AuSn (Pm-3m)
functional: PBEsol
unit-cell volume (2 atoms): 42.24 Å³

Hg7Cd8OsTe8Se8 (P1)
functional: r2SCAN+rVV10
cell volume (32 atoms): 990.1 Å³

Sn (Cmcm)
functional: r2SCAN
unit cell volume (24 atoms): 915.0 Å³

HfN₂Ti₂ (R-3m)
functional: r2SCAN
cell volume V (hexagonal axes): 182.2 Å³
number of atoms in the cell: 15

GeInSbS4 (I-4m2)
functional: PBE
unit cell volume: 318.9 Å³
number of atoms in the cell: 14
volume per atom: 22.78 Å³

MgO
functional: r2SCAN
cell volume: 74.32 Å³
number of formula units Z: 4

Al₃GaSrY (R3m)
functional: r2SCAN+D3(BJ)
cell volume V (hexagonal axes, Z = 3): 377.1 Å³

Ag₄Au₅Cu (P2/m)
functional: PET-OMat-S (machine-learned potential)
volume of the conventional unit cell: 172.9 Å³
number of formula units Z: 1